{"formula": "Bi2GaTiVO9", "sg": "Cm", "xc": "r²SCAN+rVV10", "net spin moment [Bohr magnetons per atom]": 0.0}
{"formula": "Sc6ZnAl5", "sg": "Cmmm", "case": "neutral Sc vacancy (14-fold site), 36-atom cell", "xc": "HISS", "average DOS within approximately ±0.4 eV of the Fermi level [states/eV per atom]": 0.365}